Calculated properties

According to r2SCAN+rVV10, Se4 Te1 Ti1 (#10) has a G of 22.2 GPa, a Young's modulus of elasticity of 54.6 GPa, a Poisson ratio (ν) of 0.23, a D_calc of 5.41 g/cm^3, an incompressibility K of 26.8 GPa and an AU of 3.6.